* InGa5NAs5 in P3m1: PBE cell volume 273.9 Å³, number of atoms in the cell 12
* Ge2H6Zn in P21/c: optB88-vdW cell volume 256.4 Å³, number of formula units Z 2
* lead(II) titanate in R3m: PET-OMat-S (machine-learned potential) cell volume (hexagonal axes) 194.3 Å³, number of atoms in the cell 15
* Sn3SeSTe in C2/c: r²SCAN cell volume (24 atoms) 672.7 Å³
* PbCd3Se2Te2 in R3m: PET-OMat-S (machine-learned potential) cell volume (hexagonal axes, 24 atoms) 666.1 Å³
* PbCdSe2 in R3m: PBEsol cell volume (hexagonal axes) 782.2 Å³, number of formula units Z 6
* Be3CdZn3S7 in R3m: PET-OMAD-S (machine-learned potential) cell volume (hexagonal axes) 744.3 Å³, number of atoms in the cell 42, volume per atom 17.72 Å³
* gold monocyanide in P6mm: PBEsol+D3(BJ) (remark: doubtful: it relaxed to a cell whose proportions differ from the given one's by over 8%) cell volume 45.49 Å³, number of formula units Z 1